First-principles data

DFT-r2SCAN gives SrNi3P3 (Pm-3n, No. 223) an ε″ (interband, 0.5 eV) of 61, an ε″ (interband, 0.75 eV) of 48, an ε″ (interband, 1 eV) of 42, an ε″ (interband, 1.25 eV) of 31, an ε″ (interband, 1.5 eV) of 35 and an ε″ (interband, 2 eV) of 10.
DFT-r2SCAN predicts that LaMg11Ni (C2/m, No. 12) has an ε″ (interband, 3 eV) of 10 and an ε″ (interband, 5 eV) of 1.9.